We ran DFT (PBEsol) on PdAu4In (space group P-1) and found that its unit cell volume is 102.4 Å³ and its number of atoms in the cell is 6. We ran DFT (PBEsol) on MnCoFe6 (space group Pmm2) and found that its unit cell volume (8 atoms) is 79.85 Å³.